When AsMo₃P₂ [P-6m2] (constrained to the Ta₃AsP₂ lattice) is calculated with r2SCAN meta-GGA, the mean distance to the nearest neighbour is 2.540 Å and the mean distance from the Mo site to its 6 nearest neighbours is 2.561 Å.